First-principles data

Within r²SCAN, the Fe$_3$Tb$_4$B$_6$(001) surface [No. 12] (top layer Fe, then 2 Tb) is found to have a workfunction of 3.44 eV.

Na2Pt3In [R-3m] was studied in r²SCAN, where its absorption cross section per particle volume (C$_{abs}$/V) for a small sphere immersed in water, 400 to 700 nm equals 19 μm²/μm³ and its absorption cross section per particle volume (C$_{abs}$/V) for a small sphere immersed in water, 700 to 1350 nm equals 5.5 μm²/μm³.

VK$_2$I$_3$F [No. 71] was studied in HSE06, where its net magnetization equals 0.43 μB per atom.

Cu$_3$La$_4$Ge [No. 25] was studied in TM (remark: doubtful: it includes the strain energy of another functional's geometry), where its ΔH$_f$ equals -0.28 eV per atom.

Within r²SCAN, In$_3$Au$_3$Y$_2$Ca [No. 38] (remark: metallic, and in good metals electrons carry most of the heat) is found to have a B/G of 2.08, a longitudinal speed of sound of 3.82 km s⁻¹, a transverse sound velocity of 2.07 km s⁻¹, an average speed of sound of 2.31 km s⁻¹, a Debye temperature θ$_D$ of 242 K and a κ$_{ph}$,min of 0.55 W/(m K).

Within r²SCAN, FeIrS4 [P21/c] is found to have a magnitude of the Fe spin magnetic moment with spin-orbit coupling of 0.32 μ_B and a net spin moment with SOC of 0.38 μB per formula unit.

Within r²SCAN+rVV10, the Cs$_2$AsCl$_5$(301) surface [No. 107] is found to have a surface formation energy of 0.20 J m-2.

Electrons in LuWO4Cl [P-1] was studied in HSE06+SOC, where its S at carrier concentration 1e+18 cm⁻³ and T = 300 K equals -559 uV/K, its S at carrier concentration 1e+19 cm⁻³ and T = 300 K equals -362 uV/K, its S at carrier concentration 1e+20 cm⁻³ and T = 300 K equals -176 uV/K and its S at carrier concentration 1e+21 cm⁻³ and T = 300 K equals -59 uV/K.

ScAgS$_2$ [No. 166] was studied in r²SCAN, where its avg. Bader vol. (Ag) equals 27.2 Å3, its avg. Bader vol. (Sc) equals 10.0 Å3 and its avg. Bader vol. (S) equals 27.4 Å3.

Within r²SCAN+U, nickel(II) stannate (NiSnO$_3$) [No. 161] is found to have a main component V$_{zz}$ of the EFG tensor at O of 6.07 ×10²¹ V/m², an O quadrupolar asymmetry parameter η$_Q$ of 0.63, a modulus of the oxygen nuclear quadrupole coupling e²Qq/h of 3.76 MHz and a frequency of the uppermost O NQR line of 1.06 MHz.

Al$_{10}$Si$_2$O$_{19}$ [No. 6] was studied in r²SCAN, where its electron m* (∥ b) equals 0.43 m_0, its m$_e$* along a equals 0.69 m_0 and its electron effective mass m$_e$* along the c direction equals 3.2 m_0.

the AlGa$_3$Ir$_4$(001) surface [No. 123] was studied in r²SCAN, where its workfunction equals 4.42 eV.

P4mm PbTiO3(100) on Amm2 BaTiO3(100) was studied in r²SCAN+rVV10, where its work of interfacial separation equals 2.62 J m-2, its shortest interatomic distance across the interface equals 1.99 angstrom and its dipole potential step across the interface equals 3.08 eV.

A neutral As-on-Ga antisite (next to 1 N) in Ga3B5N4As4 [Cm] (32-atom cell) was studied in rMS-RPBEl (remark: doubtful), where its D(E) averaged from about 0.4 eV below to about 0.4 eV above E$_F$ equals 0.089 states/eV per atom.

Within r²SCAN, BaIrZn2 [Cmcm] is found to have a real relative permittivity (n² − k²) at 633 nm of -5.1 and an imaginary dielectric function ε$_2$(633 nm) of 18.

6H-CdI2 [P-3m1] (at 300 K) was studied in r²SCAN+rVV10, where its κ$_L$,a equals 1.3 W/(m K), its b-axis lattice thermal conductivity equals 1.3 W/(m K) and its c-axis lattice thermal conductivity equals 0.40 W/(m K).